First-principles data

Within r2SCAN+rVV10, SrMg2Bi2 intermetallic (space group P-3m1) is found to have a bulk modulus of 38 GPa. Ti2TaNbN4 (titanium tantalum niobium nitride) (space group I4/mmm) was studied in DFT (PBEsol), where its bulk modulus equals 325 GPa. ZnV4(PO4)6 (space group P-1) was studied in r2SCAN+U, where its bulk modulus equals 106 GPa. Cs3Bi2Cl9 (space group P-3m1) was studied in r2SCAN+rVV10, where its bulk modulus equals 16 GPa. zincblende GaSb was studied in r2SCAN meta-GGA, where its bulk modulus equals 53 GPa. In the lab, it shows a bulk modulus of 56.3 GPa (zincblende). BeCd4Se5 (beryllium cadmium selenide) (space group R3m) was studied in PET-MAD-S 1.6 (machine-learned potential), where its bulk modulus equals 51 GPa. Within PET-OMAD-S (machine-learned potential), MgSeO4 (space group I-4) is found to have a bulk modulus of 13 GPa. Zr3AuIn2 intermetallic (space group P4/mmm) was studied in r2SCAN meta-GGA, where its bulk modulus equals 111 GPa. Y2ScH6 (yttrium scandium hydride) (space group Immm) was studied in r2SCAN meta-GGA, where its bulk modulus equals 88 GPa. Within r2SCAN meta-GGA, Ir2HfSi (iridium hafnium silicide) (space group Cmcm) is found to have a bulk modulus of 255 GPa. Ba4SrInGa5 (space group P-6m2) was studied in r2SCAN meta-GGA, where its bulk modulus equals 27 GPa. Within r2SCAN meta-GGA, Y5MgCu4 (space group P4/mmm) is found to have a bulk modulus of 63 GPa. Cd4SSeTe2 (space group P3m1) was studied in PBEsol+D3(BJ), where its bulk modulus equals 57 GPa. C14 HfFe2 (space group P63/mmc) was studied in r2SCAN meta-GGA, where its bulk modulus equals 150 GPa. Within PET-OMAD-S (machine-learned potential), PbScAuSe3 (lead scandium gold selenide) (space group P21/m) (remark: doubtful: it relaxed to a cell whose proportions differ from the given one's by over 8%) is found to have a bulk modulus of 42 GPa. Within r2SCAN meta-GGA, Sr2Pd4AuGa3 (space group P-4m2) is found to have a bulk modulus of 89 GPa. Within DFT (PBEsol), V2CuGa intermetallic (space group P21/m) is found to have a bulk modulus of 163 GPa. Pd3PtAu4 intermetallic (space group I4/mmm) was studied in r2SCAN meta-GGA, where its bulk modulus equals 179 GPa. Ti4ZnSn intermetallic (space group C2/m) was studied in r2SCAN meta-GGA, where its bulk modulus equals 114 GPa. MnOF2 (space group P21/c) was studied in r2SCAN+U, where its bulk modulus equals 36 GPa. Within r2SCAN meta-GGA, LaSeS (space group Pnma) is found to have a bulk modulus of 68 GPa. Within PET-OMat-S (machine-learned potential), Cr3NiP4 (chromium nickel phosphide) (space group P-1) (remark: not the ground state) is found to have a bulk modulus of 149 GPa. CaScSb2 (calcium scandium antimonide) (space group R-3m) was studied in r2SCAN+rVV10, where its bulk modulus equals 52 GPa. Within PET-MAD-S 1.6+D3(BJ) (machine-learned potential), Cd7S2Se3Te2 (space group R3m) is found to have a bulk modulus of 49 GPa. Within r2SCAN meta-GGA, Cs2BeO2 (cesium beryllium oxide) (space group P21/c) is found to have a bulk modulus of 19 GPa. La3CO2 (space group P-3m1) was studied in r2SCAN meta-GGA, where its bulk modulus equals 104 GPa. Within PET-MAD-S 1.6 (machine-learned potential), PbGe2 (lead germanide) (space group I41/amd) is found to have a bulk modulus of 51 GPa. Within r2SCAN meta-GGA, Mg8IrPd2 intermetallic (space group Immm) is found to have a bulk modulus of 74 GPa. Within r2SCAN meta-GGA, BaNiGa2 (space group Cmcm) is found to have a bulk modulus of 59 GPa. Within r2SCAN meta-GGA, Mn2NiBe (space group P4/nmm) is found to have a bulk modulus of 104 GPa. Rb2Mg2S3 (rubidium magnesium sulfide) (space group C2/m) was studied in r2SCAN meta-GGA, where its bulk modulus equals 29 GPa. LaAu2ZnAl intermetallic (space group F222) was studied in DFT (PBEsol), where its bulk modulus equals 101 GPa.